crystal & theory & result \\
\hline
Cu3TaSe4(110)/Ba3V2O8(01-12) interface & r²SCAN+rVV10 & shortest distance across 1.97 Å \\
LaMg3(100)/SrHCl(001) interface & r²SCAN+rVV10 & shortest distance across 2.93 Å; interface dipole 0.415 eV \\
NiSb2(101)/BaZnOS(110) interface & r²SCAN+rVV10 & shortest distance across 2.00 Å; interface dipole 0.42 eV \\
CuSe2(101)/AlAs(100) interface & r²SCAN+rVV10 & shortest distance across 2.35 Å; interface dipole -0.52 eV \\
HfSiS(001)/Cu2HgGeS4(001) interface & r²SCAN+rVV10 & shortest distance across 2.33 Å; interface dipole -0.28 eV \\
Bi(0001)/BeO(10-10) interface & r²SCAN+rVV10 & shortest distance across 3.15 Å; interface dipole 0.19 eV \\
MoSi2(101)/monoclinic Al2O3(100) interface & r²SCAN+rVV10 & shortest distance across 2.93 Å; interface dipole 0.38 eV \\
CoAl(110)/Te2SO7(110) interface, lattice match 2 & r²SCAN+rVV10 & shortest distance across 1.74 Å; interface dipole -0.730 eV \\
SiC2N4(111)/Sr2Ge(010) interface & r²SCAN+rVV10 & shortest distance across 2.29 Å \\
CoB(110)/MgAl2O4(110) interface & r²SCAN+rVV10 & shortest distance across 1.43 Å; interface dipole 1.08 eV \\
Cu(110)/Na3OCl(110) interface & r²SCAN+rVV10 & shortest distance across 1.99 Å; interface dipole 3.22 eV \\
Fm-3m Ag(100) on Fm-3m SnTe(100) & r²SCAN+rVV10 & shortest distance across 2.78 Å; interface dipole 0.190 eV \\